At the r2SCAN+rVV10 and r2SCAN level, ZnGa₂Te₂Se₂ (space group C2, no. 5) (remark: signs depend on the cell's orientation) shows a piezoelectric strain coefficient (d34) of -0.1 pC/N and a piezoelectric strain coefficient (d36) of 1.0 pC/N. According to r2SCAN+rVV10 and r2SCAN, CaLa₂Se₄ (space group I4̄2d, no. 122) (remark: signs depend on the cell's orientation) has a piezoelectric strain coefficient (d14) of -10.4 pC/N and a piezoelectric strain coefficient (d36) of -12.0 pC/N.